DFT results

AlAgTeS (#9); r²SCAN+rVV10; electron DOS mass m<sub>de</sub>: 0.18 m0; effective density of states in the conduction band at 300 K: 2e+18 cm^-3; splitting between the lowest and second-lowest conduction bands: 0.39 eV; effective mass (holes): 0.67 m0; hole DOS effective mass: 0.85 m0; 300 K effective density of valence-band states N<sub>V</sub>: 2e+19 cm^-3
HfGa<sub>2</sub>Br<sub>6</sub> (#162); r²SCAN+rVV10; electron DOS mass m<sub>de</sub>: 8.7 m0; effective density of states in the conduction band at 300 K: 6.5e+20 cm^-3; splitting between the lowest and second-lowest conduction bands: 0.00 eV; effective mass (holes): 0.57 m0; hole DOS effective mass: 0.69 m0; 300 K effective density of valence-band states N<sub>V</sub>: 1.4e+19 cm^-3
Ca<sub>3</sub>Li<sub>2</sub>Br<sub>8</sub> (#64); r²SCAN+rVV10; electron DOS mass m<sub>de</sub>: 1.6 m0; effective density of states in the conduction band at 300 K: 5.2e+19 cm^-3; splitting between the lowest and second-lowest conduction bands: 0.00 eV; effective mass (holes): 2.1 m0; hole DOS effective mass: 4.6 m0; 300 K effective density of valence-band states N<sub>V</sub>: 2.5e+20 cm^-3
TlGa2F9 (P321); DFT (r2SCAN); electron DOS mass m<sub>de</sub>: 0.65 m0; effective density of states in the conduction band at 300 K: 1.3e+19 cm^-3; splitting between the lowest and second-lowest conduction bands: 4.20 eV; effective mass (holes): 12 m0; hole DOS effective mass: 21 m0; 300 K effective density of valence-band states N<sub>V</sub>: 2.4e+21 cm^-3
HgAu2F8 (P4/mcc); DFT (r2SCAN); electron DOS mass m<sub>de</sub>: 1.4 m0; effective density of states in the conduction band at 300 K: 4.3e+19 cm^-3; splitting between the lowest and second-lowest conduction bands: 0.62 eV; effective mass (holes): 3.5 m0; hole DOS effective mass: 6.7 m0; 300 K effective density of valence-band states N<sub>V</sub>: 4.4e+20 cm^-3
In<sub>2</sub>Zn<sub>3</sub>S<sub>6</sub> (#156); r²SCAN+rVV10; electron DOS mass m<sub>de</sub>: 0.18 m0; effective density of states in the conduction band at 300 K: 1.9e+18 cm^-3; splitting between the lowest and second-lowest conduction bands: 0.66 eV; effective mass (holes): 0.91 m0; hole DOS effective mass: 2.0 m0; 300 K effective density of valence-band states N<sub>V</sub>: 7e+19 cm^-3
Sr2Ca3P4 (P21/c); DFT (r2SCAN); electron DOS mass m<sub>de</sub>: 6.3 m0; effective density of states in the conduction band at 300 K: 3.9e+20 cm^-3; splitting between the lowest and second-lowest conduction bands: 0.00 eV; effective mass (holes): 1.0 m0; hole DOS effective mass: 1.9 m0; 300 K effective density of valence-band states N<sub>V</sub>: 6.5e+19 cm^-3
CuFeCrO4 (P4122); r²SCAN+U; electron DOS mass m<sub>de</sub>: 7.5 m0; effective density of states in the conduction band at 300 K: 5.1e+20 cm^-3; energy separation to the next conduction band of the same spin: 0.00 eV; energy distance to the bottom of the conduction band of opposite spin: 0.79 eV; effective mass (holes): 5.7 m0; hole DOS effective mass: 3.0 m0
Na4LiCo3O8 (C2/m); r²SCAN+U; electron DOS mass m<sub>de</sub>: 3.4 m0; effective density of states in the conduction band at 300 K: 1.5e+20 cm^-3; energy separation to the next conduction band of the same spin: 0.00 eV; effective mass (holes): 5.1 m0; hole DOS effective mass: 8.9 m0; 300 K effective density of valence-band states N<sub>V</sub>: 6.7e+20 cm^-3
MnP4O12 (Pbcn); r²SCAN+U; electron DOS mass m<sub>de</sub>: 12 m0; effective density of states in the conduction band at 300 K: 1e+21 cm^-3; energy separation to the next conduction band of the same spin: 0.00 eV; energy distance to the bottom of the conduction band of opposite spin: 0.94 eV; effective mass (holes): 28 m0; hole DOS effective mass: 16 m0
C<sub>19</sub>H<sub>14</sub>NOPS (#2); r²SCAN+rVV10; electron DOS mass m<sub>de</sub>: 13 m0; effective density of states in the conduction band at 300 K: 1.1e+21 cm^-3; splitting between the lowest and second-lowest conduction bands: 0.00 eV; effective mass (holes): 18 m0; hole DOS effective mass: 8.2 m0; 300 K effective density of valence-band states N<sub>V</sub>: 5.9e+20 cm^-3
C<sub>13</sub>H<sub>14</sub>N<sub>2</sub>O<sub>2</sub> (#2); r²SCAN+rVV10; electron DOS mass m<sub>de</sub>: 5.4 m0; effective density of states in the conduction band at 300 K: 3.2e+20 cm^-3; splitting between the lowest and second-lowest conduction bands: 0.05 eV; effective mass (holes): 6.4 m0; hole DOS effective mass: 4.7 m0; 300 K effective density of valence-band states N<sub>V</sub>: 2.5e+20 cm^-3
Mg5MnS6 (C2/m); DFT (r2SCAN); electron DOS mass m<sub>de</sub>: 3.0 m0; effective density of states in the conduction band at 300 K: 1.3e+20 cm^-3; energy separation to the next conduction band of the same spin: 0.01 eV; effective mass (holes): 2.2 m0; hole DOS effective mass: 2.8 m0; 300 K effective density of valence-band states N<sub>V</sub>: 1.2e+20 cm^-3
Rb2Li3GaO4 (Ibam); DFT (r2SCAN); electron DOS mass m<sub>de</sub>: 0.44 m0; effective density of states in the conduction band at 300 K: 7.2e+18 cm^-3; splitting between the lowest and second-lowest conduction bands: 1.76 eV; effective mass (holes): 4.0 m0; hole DOS effective mass: 5.9 m0; 300 K effective density of valence-band states N<sub>V</sub>: 3.6e+20 cm^-3
GeSe<sub>2</sub> (#43); r²SCAN+rVV10; electron DOS mass m<sub>de</sub>: 3.0 m0; effective density of states in the conduction band at 300 K: 1.3e+20 cm^-3; splitting between the lowest and second-lowest conduction bands: 0.16 eV; effective mass (holes): 5.5 m0; hole DOS effective mass: 6.7 m0; 300 K effective density of valence-band states N<sub>V</sub>: 4.4e+20 cm^-3
orthorhombic YbH<sub>2</sub>; DFT (r2SCAN); electron DOS mass m<sub>de</sub>: 2.1 m0; effective density of states in the conduction band at 300 K: 7.5e+19 cm^-3; splitting between the lowest and second-lowest conduction bands: 0.00 eV; effective mass (holes): 31 m0; energy separation between the two highest valence bands: 0.00 eV